DFT results

Crystal & Space group & System & Functional & Remark & Result \\
\hline
Ni7Pt & #225 & (111)-oriented surface & DFT (r2SCAN) & on the Ni side of (111), next to Ni & dissociation barrier of adsorbed N2 (r2SCAN) 1.97 eV; dissociative adsorption barrier of gas-phase N2 (r2SCAN) 1.46 eV; DFT-r2SCAN energy of side-by-side N2 dissociation products 0.39 eV; E_TS for N2 dissociation in r2SCAN 1.460 eV \\
ThSi & Cmcm & (010) surface & DFT (r2SCAN) & on (010), next to Si and Th & dissociation barrier of adsorbed N2 (r2SCAN) 0.15 eV; DFT-r2SCAN energy of side-by-side N2 dissociation products -3.71 eV \\